First-principles data

Bi3Fe3S8 (R-3m)
functional: MACE-MPA-0 (machine-learned potential)
conventional cell volume (hexagonal axes): 926.5 Å³
number of formula units Z: 3

LaZnSn (P6₃/mmc, No. 194)
functional: r2SCAN+rVV10
conventional cell volume: 310.8 Å³
number of atoms in the cell: 12

CaScCF (P21/m)
functional: r²SCAN
conventional cell volume: 141.0 Å³
number of formula units Z: 2

MoCr (Fd-3m)
functional: PET-OMat-S (machine-learned potential)
conventional cell volume (16 atoms): 220.3 Å³
volume per atom: 13.77 Å³

AlInSe₂ (P4/mmm, No. 123)
functional: HSE
conventional cell volume: 90.91 Å³
number of atoms in the cell: 4
volume per atom: 22.73 Å³

NbSiAs (P4/nmm, No. 129)
functional: GGA-PBEsol
conventional cell volume (6 atoms): 95.09 Å³

B2 AuZn (Pm3̄m, No. 221)
functional: GGA-PBE
conventional cell volume: 32.34 Å³
number of formula units Z: 1

BaScInWO₆ (F4̄3m, No. 216)
functional: r²SCAN
conventional cell volume: 540.0 Å³
number of formula units Z: 4

Ta3Nb (Fm-3m)
functional: GGA-PBEsol
conventional cell volume: 282.0 Å³
number of atoms in the cell: 16
volume per atom: 17.62 Å³

Cs₃Te₂Se₂ (P1̄, No. 2)
functional: r2SCAN+rVV10
conventional cell volume: 296.9 Å³
number of formula units Z: 1

TaVC (P3m1, No. 156)
functional: DFT-LDA
conventional cell volume: 35.93 Å³
number of atoms in the cell: 3

Ag₂GeS₃ (Cmc2₁, No. 36)
functional: r2SCAN+rVV10
conventional cell volume: 526.6 Å³
number of atoms in the cell: 24
volume per atom: 21.94 Å³

Hg₂SnSiP₄ (I4̄, No. 82)
functional: r²SCAN
conventional cell volume (16 atoms): 371.8 Å³

Mn₃FePdNi₃ (P4mm, No. 99)
functional: MACE-MPA-0 (machine-learned potential)
remark: doubtful: it relaxed to a cell whose proportions differ from the given one's by over 8%
conventional cell volume (8 atoms): 104.6 Å³

Sn₃GeSi₂N₈ (Pm, No. 6)
functional: GGA-PBEsol
conventional cell volume: 188.3 Å³
number of formula units Z: 1

Cu₂GeSeS₂ (Imm2, No. 44)
functional: HSE
conventional cell volume: 236.4 Å³
number of atoms in the cell: 12

Ge₄SSe₃ (P2₁/m, No. 11)
functional: r2SCAN+rVV10
conventional cell volume: 370.0 Å³
number of formula units Z: 2

Zn₅In₂S₈ (I4̄m2, No. 119)
functional: r²SCAN
conventional cell volume: 648.6 Å³
number of formula units Z: 2
volume per atom: 21.62 Å³

Ce₃SnS₈ (Pm3̄m, No. 221)
functional: MS1
conventional cell volume: 281.1 Å³
number of formula units Z: 1

ZnSnPBi (I2₁2₁2₁, No. 24)
functional: MACE-MPA-0+D3(BJ) (machine-learned potential)
remark: doubtful: it relaxed to a cell whose proportions differ from the given one's by over 8%
conventional cell volume (Z = 4): 439.8 Å³
volume per atom: 27.48 Å³

LaRu₂As₂ (I4/mmm, No. 139)
functional: GGA-PBE
conventional cell volume: 192.0 Å³
number of formula units Z: 2

TiMn₂ (I4/mmm, No. 139)
functional: WC
conventional cell volume (Z = 2): 72.01 Å³
volume per atom: 12.00 Å³

In2GaTeSe2 (Cm)
functional: r2SCAN+D3(BJ)
conventional cell volume: 718.0 Å³
number of atoms in the cell: 24

Ba3AgSn3 (Imm2)
functional: r2SCAN+rVV10
conventional cell volume: 511.8 Å³
number of atoms in the cell: 14

Ga₃BP₄ (R3m, No. 160)
functional: GFN1-xTB (tight binding)
conventional cell volume (hexagonal axes): 478.9 Å³
number of formula units Z: 3

InGaAl₈As₄Sb₆ (Pm, No. 6)
functional: PET-MAD-S 1.6 (machine-learned potential)
conventional cell volume: 544.4 Å³
number of atoms in the cell: 20

CaLaSi₂ (Pmc2₁, No. 26)
functional: r²SCAN
conventional cell volume (Z = 2): 198.0 Å³

K₂NiF₅ (P4/mmm, No. 123)
functional: r2SCAN+U
conventional cell volume: 128.4 Å³
number of atoms in the cell: 8

In₃Bi₂SbS₆ (Cm, No. 8)
functional: DFT-LDA
conventional cell volume: 593.3 Å³
number of formula units Z: 2
volume per atom: 24.72 Å³

W2Ir3Co3 (P-6m2)
functional: GGA-PBEsol
conventional cell volume (8 atoms): 103.8 Å³
volume per atom: 12.98 Å³

Sc₃GaN₄ (Pmmm, No. 47)
functional: MACE-MPA-0 (machine-learned potential)
conventional cell volume: 88.61 Å³
number of formula units Z: 1

LaCoIn₅ (P4/mmm, No. 123)
functional: r²SCAN
conventional cell volume (7 atoms): 164.2 Å³
volume per atom: 23.46 Å³